Simulation summary

formula & space group & theory & result \\
\hline
CaRhGa & #129 & r2SCAN & cell volume V 126.2 Å³; number of atoms in the cell 6; volume per atom 21.04 Å³ \\
MgPb2S2Se & #156 & PET-OMat-S (machine-learned potential) & cell volume V (Z = 1) 149.5 Å³ \\
La6InGe2 & #189 & PET-OMat-S (machine-learned potential) & cell volume V (9 atoms) 277.7 Å³ \\
BaMg3Zn2 & P6/mmm & r2SCAN & cell volume V (Z = 3) 450.2 Å³; volume per atom 25.01 Å³ \\
Ca3CdS4 & #221 & r2SCAN & cell volume V (Z = 1) 179.4 Å³ \\
La2Pd4Si4ON & P4/mmm & r2SCAN & cell volume V 198.2 Å³; number of formula units Z 1 \\
ScRhCu2 & #28 & r2SCAN & cell volume V (80 atoms) 1126 Å³ \\
CuZrTiO5 & P212121 & r2SCAN+U+rVV10 & cell volume V 351.7 Å³; number of formula units Z 4; volume per atom 10.99 Å³ \\